Simulation summary

GGA-PBEsol gives WPt2 in Immm a minimum optical phonon frequency ω<sub>min</sub> at the Γ point (imaginary modes negative) of 111.9 cm^-1.
r2SCAN+rVV10 gives AsSeS in P21 (remark: without LO-TO splitting) a highest phonon wavenumber at q = 0 (without LO–TO splitting) of 363 cm^-1.
r2SCAN+U predicts that BaV<sub>2</sub>(P<sub>2</sub>O<sub>7</sub>)<sub>2</sub> in P-1 has a C45 of 1.5 GPa, a C46 of -1.2 GPa and a C56 of -2.1 GPa.
In the lab, PtSnS (orthorhombic) shows a density of 10.06 g/cm³ (X-ray density). r2SCAN+rVV10 gives PtSnS in P2<sub>1</sub>3 a volumetric mass density of 9.93 g/cc, an energy above the convex hull of competing phases of -110 meV per atom and a crystal binding energy relative to isolated atoms of 4.90 eV/atom.